SrCa3O4 (Pm-3m) / PET-OMat-S (machine-learned potential) / V/N: 15.1 Å³/atom
LiCuF6 (R-3, no. 148) / r2SCAN / calculated minimum direct band gap: 1.14 eV
Mg3FeO4 (C2/m, no. 12) / r2SCAN+U / calculated E_gap: 2.74 eV
Na3CrO3F3 (P1, no. 1), treated as non-magnetic / r2SCAN+rVV10 / density: 2.67 g/cm3 / cohesive energy of the solid: 4.22 eV per atom
ThMnRhP2 (P4_2/mmc, no. 131) / r2SCAN / largest site-resolved magnetic moment: 3.44 Bohr magnetons / saturation magnetisation μ_0M_s: 0.00 T / absolute DOS spin polarization at E_F: 0.0 % / FM stabilisation energy against the most favourable competing order: -89 meV per magnetic atom
Tl5Se2Br (I4/mcm, no. 140) / r2SCAN+rVV10 / net magnetic moment μ: 0.00 μ_B/atom
Sr2DyNbO6 (P2_1/c, no. 14) / r2SCAN / density: 6.21 g/cm3 / formation energy with respect to competing phases: -33 meV per atom
LaRh2Ge7 (Cmmm, no. 65) / r2SCAN / V/N: 19.9 Å³/atom
BeZnS2 (P3m1, no. 156), ε = +3% along [0001], all other strain components zero / HSE06@PBE / calculated E_gap: 4.10 eV
CoRhSe4 (P2/m, no. 10) / r2SCAN / density: 7.15 g/cm3 / formation energy with respect to competing phases: 17 meV per atom / cohesive energy of the solid: 3.79 eV per atom / density of states at the Fermi level: 0.31 per eV per atom
Ti2Ni (Fddd, no. 70) / PBE / incompressibility: 139 GPa
ScTiN2 (Pmmn, no. 59), -2% [010] uniaxial strain / PBE / mean density of states in a window of roughly ±0.2 eV centred on E_F: 0.295 states/eV per atom / total energy per atom referenced to zero strain: 6.277 meV per atom / uniaxial stress σ (positive in tension): -9.790 GPa
Cs2HgF4 (I4/mmm) / r2SCAN / V/N: 22.5 Å³/atom
Mg2RhP (Fm-3m, no. 225) / r2SCAN / density: 4.90 g/cm3 / cohesive energy of the solid: 3.34 eV per atom / density of states at the Fermi level: 0.343 per eV per atom
Si2GeO6 (C222, no. 21) / PBEsol / calculated E_gap: 4.58 eV
Li3FeO4 (Pmn2_1, no. 31) / PBE / formation energy per atom: -1.66 eV per atom